Simulation summary

With r2SCAN with HSE06 band edges, we obtain for a Ta atom occupying a Hf lattice site in rutile HfO₂ a N_unpaired (q = +1) of 0.00, a N_unpaired (q = 0) of 1, a N_unpaired (q = -1) of 2, a N_unpaired (q = -2) of 1 and a N_unpaired (q = -3) of 0.00.
With r2SCAN with HSE06 band edges, we obtain for an Al-on-In antisite in ordered In₁.₅Al₀.₅O₃ [R-3] (remark: further charges may be stable) a N_unpaired (q = +3) of 1, a N_unpaired (q = +1) of 1 and a N_unpaired (q = 0) of 0.00.
Calculations on a F atom occupying a S lattice site in Pd₂BaS₄ [P2₁/m] (at (0.8, 0.25, 0.51) on a 2e lattice site) with r2SCAN with HSE06 band edges yield a N_unpaired (q = +1) of 0.00, a N_unpaired (q = 0) of 1 and a N_unpaired (q = -1) of 0.00.
With r2SCAN with HSE06 band edges, we obtain for Co on Mg's site in Mg3WN4 [Pmn21] (site 4b at 0.25 0.33 0.5) a N_unpaired (q = +2) of 5, a N_unpaired (q = +1) of 4, a N_unpaired (q = 0) of 3, a N_unpaired (q = -1) of 2 and a N_unpaired (q = -2) of 1.
Calculations on Li on Zn's site in Mg4ZnO5 [C2/m] with r2SCAN with HSE06 band edges (remark: further charges may be stable) yield a N_unpaired (q = 0) of 1 and a N_unpaired (q = -1) of 0.00.
Calculations on a Be atom occupying a B lattice site in h-BN [P6₃/mmc] with r2SCAN+rVV10 with HSE06 band edges (remark: further charges may be stable) yield a N_unpaired (q = 0) of 1 and a N_unpaired (q = -1) of 0.00.
Calculations on interstitial Ti in MgTi2O2(PO4)2 [P21/c] with r2SCAN with HSE06 band edges (remark: further charges may be stable) yield a N_unpaired (q = +4) of 0.00, a N_unpaired (q = +3) of 1 and a N_unpaired (q = +2) of 0.00.
With r2SCAN with HSE06 band edges, we obtain for a Cl atom occupying an O lattice site in monoclinic AlGaO₃ (Wyckoff site 4i, x = 0.17, y = 0, z = 0.62) (remark: further charges may be stable) a N_unpaired (q = +1) of 0.00 and a N_unpaired (q = 0) of 1.
Calculations on a Si vacancy in BeCu₂SiSe₄ [I-42m] with r2SCAN with HSE06 band edges (remark: further charges may be stable) yield a N_unpaired (q = +2) of 0.00, a N_unpaired (q = +1) of 1, a N_unpaired (q = -1) of 3, a N_unpaired (q = -2) of 2 and a N_unpaired (q = -4) of 0.00.
With r2SCAN+rVV10 with HSE06 band edges, we obtain for a La atom occupying a Ca lattice site in Ca₃AsCl₃ [Pm-3m] (remark: further charges may be stable) a N_unpaired (q = +1) of 0.00 and a N_unpaired (q = 0) of 1.
With r2SCAN with HSE06 band edges, we obtain for Ba on Mg's site in Ba2MgSi2O7 [C2/c] a N_unpaired (q = +1) of 1 and a N_unpaired (q = 0) of 0.00.
With r2SCAN with HSE06 band edges, we obtain for a F vacancy in SrCF [C2/m] a N_unpaired (q = +1) of 0.00 and a N_unpaired (q = 0) of 1.